Calculations on MoRbCsS4 (P2_1/m) with r2SCAN+rVV10 yield a me* (DOS) of 5.3 m_0, a conduction band effective density of states Nc at 300 K of 3e+20 per cm³, a spacing of the two lowest CBs of 0.00 eV, an effective hole mass of 1.6 m_0, a hole density-of-states effective mass of 3.2 m_0 and a Nv at 300 K of 1.5e+20 per cm³.

Calculations on Ca4Au (Pm-3m) with r2SCAN meta-GGA yield a mean imaginary part of the interband dielectric function from 800 to 2500 nm of 27.

Calculations on K2Ge3As3 (Pnnm) with r2SCAN+rVV10 yield a c-axis electron effective mass of 0.62 m_0, an electron mass parallel to the a-axis of 2.4 m_0 and an electron mass parallel to the b-axis of 2.6 m_0.

With r2SCAN meta-GGA, we obtain for BeCu (Pm-3m) a density of 6.31 g/cm³, an energy above the convex hull of competing phases of -2 meV/atom, a crystal binding energy relative to isolated atoms of 3.96 eV per atom and a density of states at the Fermi level of 0.23 per eV per atom.

With r2SCAN + SOC, we obtain for holes in Hg3MgTe4 (I-42m) (remark: The undoped crystal's own electrons and holes change the coefficient by 10 μV/K or more up to 10¹⁸ per cm³ at 300 K, up to 10¹⁹ at 600 K and up to 10¹⁹ at 900 K, and the second set's often at heavier doping and lower temperature too. Those values, of which some even have their sign reversed, hang on the gap, and on giving electrons and holes the same relaxation time. r2SCAN usually makes a gap too narrow. HSE06 gives these bands a gap of 0.54 eV) a Seebeck coefficient S at T = 600 K and doping concentration 1e+18 cm⁻³ of -53 uV/K, a Seebeck coefficient S at T = 600 K and doping concentration 1e+19 cm⁻³ of 312 uV/K, a Seebeck coefficient S at T = 600 K and doping concentration 1e+20 cm⁻³ of 176 uV/K and a Seebeck coefficient S at T = 600 K and doping concentration 1e+21 cm⁻³ of 62 uV/K.

Calculations on V_W in zirconium tungstate phosphate (Zr2WO4(PO4)2) (Pbcn) with r2SCAN with HSE06 band edges yield an ε(-1/-2) − Ev of 3.58 eV, an Ec − ε(-1/-2) of 1.69 eV, an ε(-2/-3) − Ev of 4.19 eV and an Ec − ε(-2/-3) of 1.09 eV.

Calculations on Ba3RhC3N3 (P6_3/m) with r2SCAN + SOC (remark: The undoped crystal's own electrons and holes change the coefficient by 10 μV/K or more up to 10¹⁹ per cm³ at 600 K and up to 10²⁰ at 900 K, and the second set's often at heavier doping and lower temperature too. Those values, of which some even have their sign reversed, hang on the gap, and on giving electrons and holes the same relaxation time. r2SCAN usually makes a gap too narrow. HSE06 gives these bands a gap of 0.97 eV) yield an undoped electrical conductivity over relaxation time at 300 K of 7.8e-05 ×10¹⁸ per Ω m s, an undoped electrical conductivity over relaxation time at 600 K of 0.043 ×10¹⁸ per Ω m s and an undoped electrical conductivity over relaxation time at 900 K of 0.41 ×10¹⁸ per Ω m s.

Calculations on Ac2TeSe2 (P-3m1) with r2SCAN+rVV10 yield an energy separation between the two highest valence bands of 0.45 eV.

Calculations on neutral V_P in In2CuPSe2 (I-4m2) (under phosphorus-rich conditions) with r2SCAN+rVV10 yield a defect formation enthalpy ΔHf of 2.02 eV.

With r2SCAN meta-GGA, we obtain for Rb2PbP2O7 (C2/c) a valence-band hole effective mass at an angle of 21° to a of 1.7 m_0, a hole mass 5° off [101] of 4.0 m_0 and a hole effective mass along b of 4.9 m_0.

With r2SCAN+rVV10, we obtain for Au2SbTe2 (P-3m1) a ħω_p (intraband, unscreened) of 5.35 eV, a lowest plasmon energy of 15.66 eV, a LSPR quality factor −ε′/ε″ (λ = 633 nm) of 0.59, a solar absorptance of an opaque sample of 29 %, a daylight transmittance of a 10 nm film of 20 % and a width of the hyperbolic frequency range of 0.00 eV.

With HSE06 hybrid DFT, we obtain for strontium orthogermanate (Sr2GeO4) (P2_1/m) a ΔHf of -2.51 eV per atom.

Calculations on PbCo4Mn3 (P4/mmm) with r2SCAN meta-GGA (remark: doubtful) yield a spin polarization around the Fermi energy of 14.81 %.

With r2SCAN+rVV10, we obtain for CoTmCsS3 (Cmcm) (evaluated at temperature T = 300 K) a median phonon group velocity (heat-carrying modes, minimum-κ direction) of 1.3 km s⁻¹ and a median lifetime of heat-carrying phonons along the direction of lowest thermal conductivity of 21 ps.

With r2SCAN meta-GGA, we obtain for PtPd2Rh (P6_3/mmc) a Drude plasma frequency of 6.08 eV, an RMS Fermi velocity of 4.10 ×10⁵ m/s, a ρ·λ of 6.86 ×10⁻¹⁶ Ω m², a lowest plasma frequency ωp of 3.77 eV, a largest principal plasma frequency of 6.96 eV and a ρ × λ (best axis) of 5.27 ×10⁻¹⁶ Ω m².

Calculations on Al8Ni (I4/mmm) with r2SCAN meta-GGA yield an orbital-resolved DOS at EF for Ni 3d (eV⁻¹ per Ni atom) of 0.48 and an orbital-resolved DOS at EF for Al 3p (eV⁻¹ per Al atom) of 0.26.

With r2SCAN with HSE06 band edges, we obtain for Ca_Ta in CaTa2O21P6 (C2/m) (at (0, 0.24, 0), Wyckoff 4g, synthesis conditions most conducive to this defect) (remark: further charges may be stable) a defect formation energy of the 0 charge state for EF at the valence band edge of 6.09 eV, a defect formation energy of the -1 charge state for EF at the valence band edge of 7.65 eV, a defect formation energy of the -2 charge state for EF at the valence band edge of 9.52 eV and a defect formation energy of the -3 charge state for EF at the valence band edge of 11.95 eV.

With r2SCAN with HSE06 band edges, we obtain for InZr on amorphous HfO2 (remark: a learned potential made the glass; doubtful) a p-type barrier height of 4.273 eV.

Calculations on ZnW4V5 (P4/mmm) with r2SCAN meta-GGA yield a modulus of rigidity of 66.1 GPa, a Young modulus of 180 GPa, a negative ratio of transverse to axial strain of 0.36, a density of 12.2 g/cm³ and a hydrostatic bulk modulus of 208 GPa.

Calculations on Zr4Mg5 (I4/mmm) with EAM (force field) yield a G_VRH of 27.81 GPa, a modulus of elasticity (Hill average) of 74.82 GPa, an elastic stiffness constant C11 of 118.8 GPa, an elastic stiffness constant C12 of 40.91 GPa, an elastic stiffness constant C13 of 78.04 GPa and an elastic stiffness constant C33 of 100.7 GPa.

Calculations on IrCuCa2O6 (P2_1/c) with r2SCAN meta-GGA yield a Cu-projected spin moment magnitude from a calculation with spin-orbit coupling of 0.72 μ_B and an Ir-projected spin moment magnitude from a calculation with spin-orbit coupling of 0.95 μ_B.

With HSE06 hybrid DFT, we obtain for V_P in barium hexaselenohypodiphosphate (Ba2P2Se6) (P2_1/c) an ε(+1/-1) − Ev of 1.76 eV and an Ec − ε(+1/-1) of 1.37 eV.

With r2SCAN meta-GGA, we obtain for Al2Pt8Mn (C2/m) a ρ × λ (worst axis) of 26.1 ×10⁻¹⁶ Ω m².

With HSE06 + SOC, we obtain for n-type carriers in calcium nitride chloride (Ca2NCl) (R-3m) a Seebeck coefficient S at T = 300 K and doping concentration 1e+18 cm⁻³ of -530 uV/K, a Seebeck coefficient S at T = 300 K and doping concentration 1e+19 cm⁻³ of -334 uV/K, a Seebeck coefficient S at T = 300 K and doping concentration 1e+20 cm⁻³ of -152 uV/K and a Seebeck coefficient S at T = 300 K and doping concentration 1e+21 cm⁻³ of -41 uV/K.